Calculated properties

We ran r²SCAN shifted to the HSE06 gap on beta-MnS in F-43m and found that its E_onset (direct absorption, α = 10/μm) is 3.98 eV, its α_dir(589 nm) is 0.00 per μm and its ideal solar cell efficiency for a 0.5 μm thick absorber with direct absorption only is 0.7 %.
When CsAt₂ in I4/mmm is calculated with r²SCAN+rVV10 shifted to the HSE06 gap, the E_onset (direct absorption, α = 10/μm) is 1.87 eV and the ideal solar cell efficiency for a 0.5 μm thick absorber with direct absorption only is 24.5 %.
We ran r²SCAN+rVV10 shifted to the HSE06 gap on K₂TiSeS₂ in Cmcm and found that its E_onset (direct absorption, α = 10/μm) is 2.16 eV and its ideal solar cell efficiency for a 0.5 μm thick absorber with direct absorption only is 24.4 %.
When Rb₄MgU₃O₁₂ in Im-3m is calculated with r²SCAN shifted to the HSE06 gap, the E_onset (direct absorption, α = 10/μm) is 4.27 eV, the α_dir(589 nm) is 0.00 per μm and the ideal solar cell efficiency for a 0.5 μm thick absorber with direct absorption only is 0.0 %.
When Fr₂AgFeF₆ in Fm-3m is calculated with r²SCAN+U shifted to the HSE06 gap, the E_onset (direct absorption, α = 10/μm) is 5.09 eV, the α_dir(589 nm) is 0.00 per μm and the ideal solar cell efficiency for a 0.5 μm thick absorber with direct absorption only is 0.0 %.
We ran r²SCAN shifted to the HSE06 gap on LiBa3TcO6 in C2/c and found that its E_onset (direct absorption, α = 10/μm) is 1.74 eV and its ideal solar cell efficiency for a 0.5 μm thick absorber with direct absorption only is 15.6 %.
We ran r²SCAN+rVV10 shifted to the HSE06 gap on Fr2KPuBr6 in Fm-3m and found that its E_onset (direct absorption, α = 10/μm) is 5.94 eV, its α_dir(589 nm) is 0.00 per μm and its ideal solar cell efficiency for a 0.5 μm thick absorber with direct absorption only is 0.1 %.
When Na₃Li₃Ti₂F₁₂ in P-1 is calculated with r²SCAN+U shifted to the HSE06 gap, the E_onset (direct absorption, α = 10/μm) is 8.20 eV, the α_dir(589 nm) is 0.00 per μm and the ideal solar cell efficiency for a 0.5 μm thick absorber with direct absorption only is 0.2 %.